DFT results

Task: estimate the HSE06 result for Ga-site P in a-O0.5714In0.1429Ga0.1429Zn0.1429 (arithmetic mean over sites) (remark: this method failed its lab check; a learned potential made the glass; only 2 of 6 sites gave a value).
Answer: (2+/+) charge transition level above the VBM 3.01 eV, (2+/+) charge transition level below the CBM -0.27 eV and (+/0) charge transition level above the VBM 2.90 eV

Task: estimate the r²SCAN+rVV10 result for K2MgTe2 (Ibam, orthorhombic).
Answer: principal EFG component V_zz at the K site -0.91 ×10²¹ V/m², EFG asymmetry (K) 0.10, absolute value of eQV_zz/h at the potassium nucleus 1.33 MHz, highest nuclear quadrupole resonance frequency of potassium 0.665 MHz, principal EFG component V_zz at the Mg site -0.29 ×10²¹ V/m² and EFG asymmetry (Mg) 0.16

Task: estimate the r2SCAN result for Ga4O7Sn (Pmn2_1, orthorhombic).
Answer: averaged Ga self-IFC 376 N/m, averaged Sn self-IFC 146 N/m and averaged O self-IFC 251 N/m

Task: estimate the r2SCAN result for C2K2O6Pt (C2/m, monoclinic).
Answer: electron effective mass m* 0.89 m_0

Task: estimate the r2SCAN result for Mg2Pt3Zr (P4/mmm, tetragonal).
Answer: magnetic moment 0.00 μB per atom

Q: What does r2SCAN give for CuRhS4Si (Imma, orthorhombic) (temperature: 600 K)?
A: The third-order force as a percentage of the second-order force for classical thermal displacements is 20, the four-phonon percentage of the total scattering rate of heat-carrying phonons is 11 and the 100 × κ_C/(κ_P + κ_C) is 5.

Task: estimate the r²SCAN+rVV10 result for AgIn3P2Se2 (P-4m2, tetragonal).
Answer: Ag phonon band center 74 cm⁻¹, In phonon band center 121 cm⁻¹, P phonon band center 292 cm⁻¹ and Se phonon band center 148 cm⁻¹

Task: estimate the r²SCAN with HSE06 band edges result for interstitial H in Ca3Al2Si3O12 (Ia-3d) (in the growth that favours it most).
Answer: defect formation enthalpy with the Fermi energy at midgap 1.56 eV

Task: estimate the r²SCAN+rVV10 result for 6H-BaTcO3 (P63/mmc).
Answer: calculated smallest direct gap 1.61 eV

Task: estimate the HSE06+D3 result for C23H25NO4 (P-1, triclinic) (external pressure of 2 GPa).
Answer: calculated E_g 2.64 eV

Q: What does r2SCAN give for OTeU (P4/nmm, tetragonal)?
A: The average Bader charge of U is 2.18 e, the average Bader charge of O is -1.31 e and the average Bader charge of Te is -0.87 e.

Task: estimate the r2SCAN result for Ga8O28PbSi7 (P1, triclinic).
Answer: calculated E_g 3.10 eV